Calculated properties

Ti4NbCu3 (space group P4/mmm, no. 123) | PBEsol | density: 6.695 g/cm³ | mean distance to the nearest neighbour: 2.662 Å | lattice constant a: 3.117 Å | mean distance from the Nb site to its 8 nearest neighbours: 2.735 Å
Zr3Hf2TiPd6 (space group Cmmm, no. 65) | r²SCAN | density: 10.13 g/cm³ | mean distance to the nearest neighbour: 2.765 Å | lattice constant a: 4.500 Å | lattice constant b: 13.52 Å | lattice constant c: 7.094 Å | mean distance from Ti to its 8 nearest neighbours: 2.698 Å
Sc3Ag2 (space group I4/mmm, no. 139) | r²SCAN | density: 5.55 g/cm³
C15 ZrMo2 | r²SCAN | density: 8.60 g/cm³ | energy above competing phases: -107 meV/atom | cohesive energy: 5.77 eV/atom | states at Fermi level: 0.50 per eV per atom; vs measured: density = 8605 kg/m³, or 8.605 g/cm³ (C15 Laves, polycrystal, X-ray density)